| formula | space group | method | result |
|---|---|---|---|
| Ag1 As1 Cu2 Se4 | Fmm2 | HSE06 | unit cell volume 737.1 Å³; number of formula units Z 4 |
| Mg1 O8 Pt1 V2 | C2/m | r²SCAN+U | unit cell volume (24 atoms) 292.8 Å³; volume per atom 12.20 Å³ |
| O4 Ru1 Sr1 | I4_1/amd | r²SCAN | unit cell volume 398.4 Å³; number of atoms in the cell 24; volume per atom 16.60 Å³ |
| Ba1 Ir1 Na2 O4 | I-4m2 | r²SCAN | unit cell volume 247.9 Å³; number of formula units Z 2; volume per atom 15.49 Å³ |
| Hf5 Ta1 | P-62m | GGA-PBEsol | unit cell volume (6 atoms) 125.3 Å³ |
| Al6 Ba3 Ge2 O16 | C2 | r²SCAN | unit cell volume 835.4 Å³; number of formula units Z 2; volume per atom 15.47 Å³ |
| Ca1 Ga2 O7 Sb2 | R32 | OFR2 | unit cell volume (hexagonal axes) 564.5 Å³; number of atoms in the cell 36; volume per atom 15.68 Å³ |
| Ag1 Au1 | Pmmn | PET-OMat-S (machine-learned potential) | unit cell volume (4 atoms) 71.46 Å³ |